Computed values

rhombohedral CsGeI3 by r²SCAN and r²SCAN+rVV10 → largest linear electro-optic coefficient 65.4 pm/V, max. electro-optic FOM (n³r) 1163 pm/V, maximum electro-optic figure of merit n³r/ε (ε along the field) 66.4 pm/V
AlH5Sr in #57 by r²SCAN → Bader partial charge averaged over Sr sites 1.55 e, Bader partial charge averaged over Al sites 2.35 e, Bader partial charge averaged over H sites -0.78 e
film of zirconium monogermanide on SiGe(110) by r²SCAN → interface energy E_int 1.19 J m-2
Ruddlesden–Popper Cl2Cs2I2Pb by GGA-PBEsol → mean atomic volume 42.6 A^3/atom
ZnGa4Al4 in I4/mmm by r²SCAN → plasma energy 10.58 eV, RMS Fermi velocity 14.0 ×10⁵ m/s, λ × ρ0 6.47 ×10⁻¹⁶ Ω m², plasma frequency along the direction where it is lowest 10.37 eV, maximum Drude plasma frequency 10.99 eV, resistivity–mean free path product along the best axis 6.00 ×10⁻¹⁶ Ω m²
Ba2GdO6Zr in #12 by r²SCAN → calculated band gap of the insulating spin channel 4.99 eV
(130) LaN2OTa surface in #24 by r²SCAN+rVV10 → surface energy γ 1.68 J m-2
RuTe2Y6 in #189 by r²SCAN+rVV10 → Y 4d PDOS at EF (states/eV/Y atom) 0.92, Ru 4d PDOS at EF (states/eV/Ru atom) 0.62, Te 5s PDOS at EF (states/eV/Te atom) 0.009, Te 5p PDOS at EF (states/eV/Te atom) 0.061
1T-PtTe2(0001) deposited on hexagonal molybdenum diselenide (0001) by r²SCAN+rVV10 (remark: this method failed a lab check: work of separation) → ideal work of separation (W_sep) 0.30 J m-2
molybdenum(110)–polar orthorhombic hafnia-type zirconia(100) interface by r²SCAN+rVV10 (remark: this method failed a lab check: a work of adhesion's change between two substrates) → separation work 2.21 J m-2, Wad (capped at 2γ_metal) 2.21 J m-2, Young's contact angle 110 °
InIrSn in #216 by r²SCAN → position of the reflectivity dip 620 nm, reflectance R(λ_dip) 40 %
Ba5ClO15Re3 in #185 by r²SCAN → bulk/shear modulus ratio 2.41, longitudinal sound velocity 3.80 km s⁻¹, sound velocity vT (shear mode) 1.97 km s⁻¹, average elastic wave velocity vm 2.20 km s⁻¹, Debye temperature θD 255 K, lower limit of lattice thermal conductivity 0.65 W/m-K